PrLaCs2S4 (P2/m) was studied in r2SCAN+rVV10 shifted to the HSE06 gap, where its n∞ equals 2.16, its electronic dielectric constant equals 4.65, its refractive index at 589 nm equals 2.26, its long-wavelength birefringence equals 0.079, its optical birefringence at 589 nm equals 0.100 and its Abbe number equals 14. Within PBEsol+DMFT, MoHfGe2 (R-3m) is found to have a highest long-lived on-site d-electron moment in the paramagnetic (PM) phase of 0.321 μB, a maximum equal-time d-shell moment of 1.843 μB and a quasiparticle mass renormalization of 1.209. Ta4Na2O11 (R-3c) was studied in DFT (r2SCAN), where its static dielectric constant κ equals 53.6. F-43m GaP(110) on Pnma SnS(100) was studied in r2SCAN+rVV10 with HSE06 band edges, where its CBO (GaP relative to SnS) equals 1.10 eV.